Simulation summary

With DFT (r2SCAN), we obtain for Ru₂Rh₂Co₅ (Imm2, no. 44) a unit cell volume (Z = 2) of 224.0 Å³. With MACE-MPA-0 (machine-learned potential), we obtain for CaCd2As2 (P-3m1) a unit cell volume of 124.5 Å³, a number of atoms in the cell of 5 and a volume per atom of 24.91 Å³. Calculations on NaInTe2 (I4/mcm) with DFT (r2SCAN) yield a unit cell volume of 507.9 Å³ and a number of atoms in the cell of 16. With r2SCAN+rVV10, we obtain for TiSe₂ (titanium diselenide) (P6̄m2, no. 187) a unit cell volume (Z = 4) of 265.0 Å³. Calculations on IrCu₃Al₆ (P3m1, no. 156) with PET-OMAD-S (machine-learned potential) yield a unit cell volume (Z = 1) of 148.4 Å³. Calculations on NbAgCu4 (F-43m) with PET-OMat-S (machine-learned potential) yield a unit cell volume (Z = 4) of 327.0 Å³. Calculations on Pt2Ga (Fm-3m) with DFT (r2SCAN) yield a unit cell volume of 196.8 Å³ and a number of atoms in the cell of 12. Calculations on La₃GeS₂ (C2/c, no. 15) with DFT-PBEsol yield a unit cell volume (Z = 4) of 630.0 Å³. With DFT (r2SCAN), we obtain for LaHfO₂N (lanthanum hafnium oxynitride) (I2₁2₁2₁, no. 24) a unit cell volume of 278.2 Å³, a number of formula units Z of 4 and a volume per atom of 13.91 Å³. Calculations on SiTe₂ (silicon ditelluride) (C2/c, no. 15) with r2SCAN+D3(BJ) yield a unit cell volume of 416.3 Å³ and a number of atoms in the cell of 12. With r2SCAN+rVV10, we obtain for Pa2Sb3Te (P4mm) a unit cell volume of 167.8 Å³, a number of formula units Z of 1 and a volume per atom of 27.97 Å³. Calculations on ScY₂AlN₄ (Cmmm, no. 65) with PET-OMAD-S (machine-learned potential) yield a unit cell volume of 197.8 Å³ and a number of atoms in the cell of 16. With DFT-PBEsol, we obtain for MgSnS₂ (P4/mmm, no. 123) a unit cell volume (4 atoms) of 84.91 Å³. Calculations on Mo4Au3O12 (Im-3) with DFT (r2SCAN) yield a unit cell volume (38 atoms) of 453.0 Å³. Calculations on Sr2RhGe (R3m) with r2SCAN+rVV10 yield a unit cell volume (hexagonal axes, Z = 3) of 389.5 Å³ and a volume per atom of 32.46 Å³. Calculations on YAgSe₂ (P4̄2₁m, no. 113) with DFT-PBEsol yield a unit cell volume (Z = 2) of 187.6 Å³ and a volume per atom of 23.45 Å³.